Computed values

* Ti(10-10) deposited on MgTe(10-10): r²SCAN+rVV10 shortest film–substrate distance 2.67 Å, interface dipole potential step ΔV -0.0224 eV
* PtGe(011) deposited on NiAs(10-11): r²SCAN+rVV10 shortest film–substrate distance 2.27 Å, contact potential 0.174 eV